{"formula": "MnFe2Ni3", "sg": "No. 10", "xc": "MACE-MPA-0 (machine-learned potential)", "cell volume [Å³]": 69.27, "number of atoms in the cell": 6}
{"formula": "Ba2Sr4La3W6N18", "sg": "Immm", "xc": "DFT (r2SCAN)", "cell volume [Å³]": 997.3, "number of atoms in the cell": 66, "volume per atom [Å³]": 15.11}